{"compound": "Pt(111) on Hf-ended SrHfO3(101) (orthorhombic perovskite structure)", "method": "r2SCAN+rVV10", "interfacial distance [angstrom]": 2.14}
{"compound": "interface between Fe(110) and Ti-terminated PbTiO3(100) (tetragonal perovskite type)", "method": "r2SCAN+rVV10", "interfacial distance [angstrom]": 1.67}
{"compound": "interface between Cu(001) and PbWO4(101) (scheelite type)", "method": "r2SCAN+rVV10", "interfacial distance [angstrom]": 2.11}
{"compound": "interface between Re(0001) and Nb2O5(111) (B-type pentoxide type)", "method": "r2SCAN+rVV10", "interfacial distance [angstrom]": 1.76}